Computed values

InAlSn4N2 [No. 187] by PBEsol -> volume of the unit cell 154.6 Å³, number of formula units Z 1